| compound | symmetry | theory | result |
|---|---|---|---|
| MgCr2Se4 | Fd-3m | PBEsol | cell volume V (Z = 8) 1194 Å³; volume per atom 21.32 Å³ |
| cubic AgCu₂Sn intermetallic | F4̄3m | LDA | cell volume V (Z = 4) 238.7 Å³ |
| GaAlN2 | Cm | r²SCAN | cell volume V (24 atoms) 261.7 Å³; volume per atom 10.91 Å³ |
| trigonal Tl₂Ga₂STe₃ | P3m1 | rVV10 | cell volume V 261.8 Å³; number of formula units Z 1 |
| hexagonal barium palladium nickel antimonide (Ba₂PdNiSb₂) | P6̄m2 | MACE-MPA-0 (machine-learned potential) | cell volume V (6 atoms) 176.1 Å³ |
| Ba3Lu2S6 | I4/mmm | LDA | cell volume V 603.1 Å³; number of atoms in the cell 22 |
| trigonal Co₃CuInSn intermetallic | P3m1 | vdW-DF-cx | cell volume V (6 atoms) 81.91 Å³; volume per atom 13.65 Å³ |
| tetragonal strontium tin oxide (SrSnO₃) | P4/mbm | r²SCAN | cell volume V (10 atoms) 132.8 Å³ |